Simulation summary

| Compound | Space group | System | Functional | Remark | Result |
|---|---|---|---|---|---|
| KMgAsI6 | P312 | - | r2SCAN+rVV10 | - | splitting of the top two valence bands 0.01 eV |
| NaRa₃PdO₆ | R3̄c | - | r2SCAN | - | EFG Vzz (O) 11.4 ×10²¹ V/m²; EFG asymmetry parameter η at the O site 0.21; O quadrupolar coupling constant CQ (absolute value) 7.03 MHz; O NQR frequency ν_NQR (highest line) 2.09 MHz |
| CsDyS₄ | P4/nbm | - | r2SCAN+rVV10 | 4f levels left out | E_hull 2 meV/atom; density 4.67 g/cc |
| P2₁/c SrNb₂O₆(010)/Fm3̄m CaF₂(110) | - | - | r2SCAN+rVV10 with HSE06 band edges | - | valence band step from the substrate to the film 2.00 eV; conduction band step from the substrate to the film -2.98 eV |
| In₅AlP₄As₂ | P3m1 | - | GFN1-xTB (tight binding) | - | lowest optical phonon frequency at Γ (imaginary shown as negative) 23.20 cm-1 |
| P4/mmm NbRu(111) on I4/mmm ZrH2(101) | - | - | r2SCAN+rVV10 | - | W_sep 3.35 J/m²; shortest interatomic distance across the interface 1.82 Å; contact potential difference 0.59 eV |
| half-Heusler TbNiSb | F4̄3m | - | r2SCAN | - | elastic modulus c11 209 GPa; elastic modulus c12 44.6 GPa; elastic modulus c44 50.6 GPa |
| V₁₁CrB₈ | P2/m | - | r2SCAN | - | elastic modulus c11 599 GPa; elastic modulus c12 138 GPa; elastic modulus c13 109 GPa; elastic modulus c22 510 GPa; elastic modulus c23 139 GPa; elastic modulus c33 599 GPa |
| MgGa₃Sn | Pmmn | - | r2SCAN | - | reflectance at 450 nm 83 %; reflectance at 550 nm 81 %; reflectance at 633 nm 78 %; reflectance at 650 nm 78 % |
| Ba₂PtNiSe₆ | Fm3̄m | - | SCAN | doubtful: it includes the strain energy of another functional's geometry | enthalpy of formation -0.9 eV atom⁻¹ |
| Li₃AlSb₂ | Cmce | interstitial H atom | r2SCAN+rVV10, against HSE06's band edges | - | donor CTL below the CB minimum 0.81 eV; acceptor energy level EA measured from the top of the valence band 0.55 eV; deepest defect transition level, from the nearer of the VBM and CBM 0.55 eV; formation energy of interstitial H⁺ with the Fermi level at the valence band maximum 1.21 eV |
| Sc₂Rh₃Ge₅ | Cmc2₁ | - | r2SCAN | - | plasma energy ħω_p 3.47 eV; Fermi velocity vF (rms) 4.68 ×10⁵ m/s; bulk resistivity × electron mean free path 20.3 ×10⁻¹⁶ Ω m²; minimum plasma energy ħω_p 1.57 eV; largest intraband plasma frequency 5.15 eV; resistivity scaling figure of merit ρλ for the best axis 9.58 ×10⁻¹⁶ Ω m² |
| BaAu₂SbAs | P2₁/m | - | r2SCAN+rVV10 | - | nearest-neighbour bond length d(Au–As) 2.64 Å; nearest-neighbour bond length d(Au–Sb) 2.77 Å; nearest-neighbour bond length d(Ba–Au) 3.40 Å |
| C₁₄H₆K₂O₁₈Tb₂ | P1̄ | - | r2SCAN+rVV10 | - | nearest-neighbour bond length d(H–O) 0.98 Å; nearest-neighbour bond length d(H–C) 1.09 Å; nearest-neighbour bond length d(C–O) 1.25 Å; minimum C–C interatomic distance 1.39 Å; nearest-neighbour bond length d(Tb–O) 2.33 Å; nearest-neighbour bond length d(K–O) 2.70 Å |
| La₃Se₄ | I4̄3d | - | PBEsol | - | incompressibility 74 GPa |
| bismuth oxyselenide | I4/mmm | +1% biaxial strain parallel to (100) | HISS | without LO-TO splitting | highest optical phonon frequency at Γ 446 cm-1 |
| SrCa₃GeSi₃ | Pmm2 | - | r2SCAN | - | electronic density of states at the Fermi level N(EF) 0.35 per eV per atom |
| Ca(NH2)2 | P21/c | - | r2SCAN | - | EFG Vzz (Ca) -1.60 ×10²¹ V/m²; EFG asymmetry parameter η at the Ca site 0.08; Ca quadrupolar coupling constant CQ (absolute value) 1.58 MHz; Ca NQR frequency ν_NQR (highest line) 0.339 MHz |
| Ca₃Pd₂Zn₇ | R3̄m | - | r2SCAN | - | width of the hyperbolic region 0.00 eV; avg. Im ε_inter for λ from 800 to 2500 nm 55 |
| K₂AgYbCl₆ | R3̄m | - | r2SCAN+rVV10 | - | EFG Vzz (Cl) 6.25 ×10²¹ V/m²; EFG asymmetry parameter η at the Cl site 0.07; Cl quadrupolar coupling constant CQ (absolute value) 12.3 MHz; Cl NQR frequency ν_NQR (highest line) 6.18 MHz |
| LuAlSi | Cmcm | - | r2SCAN | - | partial DOS of Lu 5d states at EF per eV and Lu atom 0.38; partial DOS of Lu 4f states at EF per eV and Lu atom 0.003; partial DOS of Al 3p states at EF per eV and Al atom 0.090; partial DOS of Si 3p states at EF per eV and Si atom 0.21 |
| YCuOTe | P4/nmm | - | r2SCAN | without LO-TO splitting | highest optical phonon frequency at Γ 490 cm-1 |
| ScRhSn | P-62m | - | r2SCAN | - | ε2^inter(0.5 eV) 35; ε2^inter(0.75 eV) 8.9; ε2^inter(1 eV) 7.7; ε2^inter(1.25 eV) 13; ε2^inter(1.5 eV) 14; ε2^inter(2 eV) 22 |
| Mg₃CrN₄ | Pmn2₁ | absolute temperature 300 K | r2SCAN | - | κ_lat (a axis) 29 W/(m K); κL,b 23 W/(m K); c-axis lattice thermal conductivity 29 W/(m K) |